PET-OMat-S (machine-learned potential) run on CoNi₃Ge₄ [Pm] finished: unit cell volume = 108.2 Å³, number of formula units Z = 1
TM run on RbInAs [C2/m] finished: unit cell volume = 388.2 Å³, number of formula units Z = 4
DFT-LDA run on Hf₂S [P6₃/mmc] finished: unit cell volume (6 atoms) = 110.5 Å³
HSE12s run on Ta₅W [C2/m] finished: unit cell volume (Z = 2) = 212.3 Å³